DFT results

intermetallic Ti2GaAl in P4/mmm | r²SCAN | unit cell volume: 63.04 Å³ | number of formula units Z: 1
titanium vanadium carbide (TiVC2) in P4/mmm | GGA-PBE | unit cell volume (4 atoms): 38.18 Å³
intermetallic ZrVCr4 in F-43m | r²SCAN | cell volume V: 328.0 Å³ | number of atoms in the cell: 24
Ag2RaSiS4 in I-42m | PET-MAD-S 1.6 (machine-learned potential) | unit cell volume: 388.0 Å³ | number of atoms in the cell: 16
niobium(IV) selenide in C2/m | r²SCAN+D3(BJ) (remark: doubtful: the cell's symmetry or starting geometry may have kept it from a lower structure) | volume of the unit cell (6 atoms): 130.7 Å³ | volume per atom: 21.79 Å³
Cs2KMoBr6 in Fm-3m | r²SCAN+D3(BJ)-ATM | unit cell volume: 1455 Å³ | number of formula units Z: 4
GaB5N5As in P1 | r²SCAN+D3(BJ) | volume of the conventional unit cell (Z = 1): 147.4 Å³
magnesium chromium molybdenum oxide (Mg2CrMoO8) in Amm2 | LDA+U | conventional cell volume (24 atoms): 290.6 Å³
intermetallic Mg2CuSn in P4/mmm | GGA-PBEsol | unit cell volume: 76.40 Å³ | number of formula units Z: 1 | volume per atom: 19.10 Å³
KSr2LaFe2Os2O12 in P4/mmm | r²SCAN+U | unit-cell volume (20 atoms): 242.0 Å³
Cs2SrZn2Se2S2 in C2/m | GGA-PBEsol | cell volume V: 514.0 Å³ | number of formula units Z: 2
Mo2S2SeTe in P3m1 | r²SCAN+rVV10 | volume of the unit cell: 122.2 Å³ | number of atoms in the cell: 6
α-dilithium oxide | rVV10 | conventional cell volume: 98.28 Å³ | number of formula units Z: 4
sodium bismuth disulfide in R-3m | LDA | unit-cell volume (hexagonal axes): 275.7 Å³ | number of formula units Z: 3
fcc elemental tantalum | PET-OMAD-S (machine-learned potential) | unit-cell volume: 72.66 Å³ | number of atoms in the cell: 4
Ba2Ca2P2O in I4/mmm | HSE06 | volume of the unit cell (Z = 2): 359.9 Å³ | volume per atom: 25.71 Å³
alpha-copper indium selenide | GGA-PBEsol | conventional cell volume (16 atoms): 386.1 Å³ | volume per atom: 24.13 Å³
CuCNO in R3m | PBE+D3 | unit cell volume (hexagonal axes): 151.1 Å³ | number of atoms in the cell: 12
rock salt tin monotelluride | r²SCAN+rVV10 | cell volume: 253.6 Å³ | number of formula units Z: 4 | volume per atom: 31.71 Å³
Mg2Cd3TeSe4 in I-4m2 | r²SCAN+rVV10 | volume of the conventional unit cell: 576.4 Å³ | number of formula units Z: 2
mercury magnesium zinc telluride (HgMg2ZnTe4) in Pmm2 | PET-OMat-S (machine-learned potential) | cell volume V (8 atoms): 270.2 Å³
BeCd3Te3S in Cm | AM05 | conventional cell volume (16 atoms): 455.1 Å³
magnesium mercury titanium sulfide (Mg3Hg12TiS16) in I-43m | r²SCAN+rVV10 | unit cell volume (Z = 2): 1590 Å³
lithium tantalum oxide (Li7TaO6) in R3 | r²SCAN | conventional cell volume (hexagonal axes): 383.9 Å³ | number of atoms in the cell: 42
iron cobalt phosphide (FeCoP) in Pnma | GGA-PBE | unit cell volume: 130.3 Å³ | number of atoms in the cell: 12
WSeS in P-3m1 | r²SCAN+rVV10 | volume of the unit cell (Z = 4): 232.2 Å³
strontium zinc arsenide (SrZn2As2) in I4/mmm | HSEsol | conventional cell volume: 212.6 Å³ | number of atoms in the cell: 10
yttrium sulfide (Y3S2) in R-3m | r²SCAN+SOC | unit cell volume (hexagonal axes, Z = 3): 364.2 Å³
SbSnPS6 in R3 | r²SCAN | unit cell volume (hexagonal axes): 589.0 Å³ | number of formula units Z: 3
intermetallic Nb2WMo in Pmmm | GGA-PBEsol | cell volume V: 65.35 Å³ | number of formula units Z: 1 | volume per atom: 16.34 Å³
ZrSnN2 in R-3m | HSE06 | volume of the conventional unit cell (hexagonal axes, 12 atoms): 169.0 Å³ | volume per atom: 14.08 Å³
BiNO2F6 in Cmmm | PBEsol+D3(BJ) (remark: doubtful: it relaxed to a cell whose proportions differ from the given one's by over 8%) | unit-cell volume (20 atoms): 271.1 Å³